Calculated properties

r2SCAN predicts that YCaSi2 (#38) has a shear modulus of 55.0 GPa, a Young's modulus of 132 GPa, a Poisson ratio of 0.20, a density of 3.42 g/cm³, a hydrostatic bulk modulus of 73.8 GPa and a universal anisotropy index of 0.21. r2SCAN gives SnNi4Mn (#12) a largest spin moment within a sphere of 3.55 μB. r2SCAN+rVV10 gives MgZn3O (#221) a density of states within about 0.2 eV of the Fermi level of 0.298 states/eV per atom. r2SCAN predicts that Ni19Ge12 (#5) has a mean on site force constant (Ni) of 136 N/m and a mean on site force constant (Ge) of 151 N/m.